Calculated properties

r2SCAN meta-GGA gives hexagonal Y2CBr (P63/mmc) a cell volume of 166.2 Å³, a number of atoms in the cell of 8 and a volume per atom of 20.78 Å³.
DFT (PBEsol) predicts that tetragonal Hf2TiOs (P4/mmm) has a unit cell volume of 71.84 Å³ and a number of formula units Z of 1.
r2SCAN meta-GGA predicts that hexagonal Cs3AgO (P63/mmc) has a unit cell volume (Z = 2) of 406.1 Å³ and a volume per atom of 40.61 Å³.
DFT (PBEsol) gives cubic IrMo7 (Fm-3m) a unit-cell volume (Z = 4) of 486.7 Å³.
r2SCAN+rVV10 predicts that Cd3Se2S (Cmc21) has a unit cell volume (Z = 4) of 653.5 Å³ and a volume per atom of 27.23 Å³.
r2SCANh predicts that tetragonal Be2ZnHgS4 (P-42m) has a volume of the conventional unit cell of 145.5 Å³, a number of formula units Z of 1 and a volume per atom of 18.19 Å³.
DFT (PBEsol) predicts that Ba2Ca6ZnAg3 (I4mm) has a cell volume of 761.0 Å³ and a number of formula units Z of 2.
DFT (PBE) gives rhombohedral Sn2Pb5Si (R3m) a unit-cell volume (hexagonal axes, Z = 3) of 934.2 Å³ and a volume per atom of 38.92 Å³.
PET-OMAD-S+D3(BJ) (machine-learned potential) gives cubic BaSrZnWO6 (F-43m) a unit-cell volume (Z = 4) of 504.2 Å³.
r2SCAN meta-GGA predicts that tetragonal Na2CaSiSe4 (I-42m) has a unit cell volume of 421.0 Å³, a number of formula units Z of 2 and a volume per atom of 26.31 Å³.
PET-OMAD-S (machine-learned potential) gives AuZnH2 (P4/mmm) (remark: doubtful: it relaxed to a cell whose proportions differ from the given one's by over 8%) a unit cell volume (4 atoms) of 46.72 Å³ and a volume per atom of 11.68 Å³.
r2SCAN+U predicts that Pb2CoTaO6 (Imm2) has a volume of the unit cell of 257.6 Å³ and a number of formula units Z of 2.
r2SCAN meta-GGA predicts that monoclinic BaGaBi2 (C2/m) has a unit cell volume (Z = 4) of 563.8 Å³.
DFT (PBEsol) gives La4ZrSi2O12 (R-3) a cell volume V (hexagonal axes, Z = 3) of 663.9 Å³.
r2SCAN meta-GGA gives AgZnInO3 (R3m) a cell volume (hexagonal axes) of 247.5 Å³ and a number of atoms in the cell of 18.
r2SCAN meta-GGA predicts that trigonal HfTi2C3 (P-3m1) has a unit-cell volume of 65.64 Å³ and a number of atoms in the cell of 6.
HSE06+D3 gives triclinic C16H4F6P2Se2 (P-1) a cell volume V of 395.9 Å³, a number of formula units Z of 1 and a volume per atom of 13.20 Å³.
r2SCAN+rVV10 predicts that triclinic Cs2Hg3Ti2S8 (P-1) has a unit cell volume (Z = 1) of 414.6 Å³ and a volume per atom of 27.64 Å³.
DFT (PBE) predicts that zinc telluride has a conventional cell volume (Z = 4) of 234.6 Å³ and a volume per atom of 29.32 Å³.
DFT (PBEsol) gives orthorhombic CaCuO2 (Pmmn) a volume of the unit cell (8 atoms) of 91.34 Å³.
r2SCAN+rVV10 predicts that KPu2Cl7 (Cmmm) has a unit-cell volume of 640.8 Å³, a number of atoms in the cell of 20 and a volume per atom of 32.04 Å³.
DFT (PBEsol) predicts that tetragonal WMo8 (I4/mmm) has a unit cell volume (Z = 2) of 276.7 Å³.
MACE-MPA-0 (machine-learned potential) predicts that Pb6SiSe8 (F-43m) has a volume of the conventional unit cell (Z = 4) of 2400 Å³.
r2SCAN meta-GGA predicts that full-Heusler Co2TiGe has a cell volume (16 atoms) of 195.5 Å³ and a volume per atom of 12.22 Å³.
rVV10 gives monoclinic Ga4SnSe7 (Pc) a unit cell volume (24 atoms) of 666.2 Å³.
MS2 predicts that cubic Mn2CoAl (F-43m) has a unit cell volume of 204.4 Å³ and a number of atoms in the cell of 16.
r2SCAN+U gives triclinic PbCu6MnW8O32 (P1) a unit cell volume of 556.8 Å³ and a number of formula units Z of 1.
optB86b-vdW gives TlAuSe (Pnma) a volume of the unit cell of 322.8 Å³, a number of atoms in the cell of 12 and a volume per atom of 26.90 Å³.
r2SCAN+SOC predicts that Rh2SbAsSe2 (P21) has a unit cell volume of 227.5 Å³ and a number of atoms in the cell of 12.
SCAN predicts that monoclinic CsCdInTe3 (C2/c) has a unit-cell volume (Z = 16) of 3925 Å³.
r2SCAN meta-GGA predicts that orthorhombic LaRhGa3 (Fmm2) has a volume of the unit cell (Z = 4) of 395.3 Å³.
r2SCAN+rVV10 gives rhombohedral Sr3SnSe4 (R3m) a cell volume (hexagonal axes, 24 atoms) of 722.9 Å³.